Calculated properties

With r2SCAN, we obtain for SnPb2Mg2S5 in R3m (3 GPa) a change in volume of -4.124 %.
With r2SCAN, we obtain for Ni2CoRuSi8 in R-3m (12 GPa) a change in volume of -5.570 %.
Calculations on CdMgSTe in I-4m2 (at 2 GPa) with r2SCAN yield a change in volume of -2.932 %.
With r2SCAN, we obtain for ZnNbF6 in P312 (at 5 GPa) a change in volume of -7.382 %.
Calculations on MnPdRhFe in I-4m2 (3 GPa) with PBEsol yield a change in volume of -1.597 %.
Calculations on Zn2Ni2NbTi in P-3m1 (20 GPa) with r2SCAN yield a change in volume of -9.238 %.
With PBEsol, we obtain for Ti2HfC3 in P-3m1 (10 GPa) a change in volume of -4.528 %.
Calculations on GaZnCo2Pt2Hf2 in P-4m2 (6 GPa) with PBEsol yield a change in volume of -3.459 %.